Computed values

compound	space group	theory	unit cell volume (16 atoms) [Å³]
ZnGa2SiN4	I-42m	PET-MAD-S 1.6+D3(BJ) (machine-learned potential)	170.9